DFT results

When a film of a-Sc0.7Hf0.3O1.41N0.16 on GaN is calculated with r²SCAN with hybrid band edges (remark: a learned potential made the glass), the valence-edge offset (barrier for holes) is 0.215 eV. We ran r²SCAN with HSE06 band edges on a V/InGaAs2 (001) Schottky contact (remark: this method failed a lab check: a barrier's change between two contacts on one III–V crystal; this method failed a lab check: a barrier's change between two nitrides or other such compounds on Si or Ge) and found that its p-SBH is 0.52 eV. We ran r²SCAN with hybrid band edges on amorphous Al2Ca2O5 on GaN (remark: a learned potential made the glass) and found that its valence-edge offset (barrier for holes) is 1.343 eV. When crystalline Hf3TiC4/a-ZrO2, with 4.5 interfacial O atoms per nm² is calculated with r²SCAN with HSE06 band edges (remark: a learned potential made the glass; doubtful), the p-SBH is 4.361 eV. We ran r²SCAN with HSE06 band edges on W3Ti on amorphous HfO2 (remark: a learned potential made the glass; doubtful) and found that its p-SBH is 4.07 eV. When amorphous Ga0.9Al0.1O1.5 on GaN is calculated with r²SCAN with hybrid band edges (remark: a learned potential made the glass), the valence-edge offset (barrier for holes) is 1.072 eV. When CuSi3/a-ZrO2 is calculated with r²SCAN with HSE06 band edges (remark: a learned potential made the glass; doubtful), the p-SBH is 4.074 eV. We ran r²SCAN with HSE06 band edges on crystalline HfZrN2/a-HfSiO4, with 2 interfacial O atoms per nm² (remark: a learned potential made the glass; doubtful) and found that its p-SBH is 4.763 eV. We ran r²SCAN with HSE06 band edges on V3Bi on amorphous HfSiO4 (remark: a learned potential made the glass; doubtful) and found that its p-SBH is 4.55 eV. We ran r²SCAN with HSE06 band edges on crystalline MoNbN2/a-Al2O3 (remark: a learned potential made the glass; doubtful) and found that its p-SBH is 4.822 eV. When IrRu/a-HfO2 is calculated with r²SCAN with HSE06 band edges (remark: a learned potential made the glass; doubtful), the p-SBH is 3.40 eV. We ran r²SCAN with HSE06 band edges on largely disordered Pd3Be/a-ZrO2, with 4.5 interfacial O atoms per nm² (remark: a learned potential made the glass; doubtful) and found that its p-SBH is 2.576 eV. When Os3Ta/a-HfO2 is calculated with r²SCAN with HSE06 band edges (remark: a learned potential made the glass; doubtful), the p-SBH is 3.74 eV. When a film of a-B0.8Y0.2O1.5 on 4H-SiC is calculated with r²SCAN with hybrid band edges (remark: a learned potential made the glass), the valence-edge offset (barrier for holes) is 2.598 eV. When a film of a-Hf0.7Si0.3O1.71N0.19 on 4H-SiC is calculated with r²SCAN with hybrid band edges (remark: a learned potential made the glass), the valence-edge offset (barrier for holes) is 1.775 eV. We ran r²SCAN with HSE06 band edges on RuTa on amorphous ZrO2 (remark: a learned potential made the glass; doubtful) and found that its p-SBH is 3.789 eV.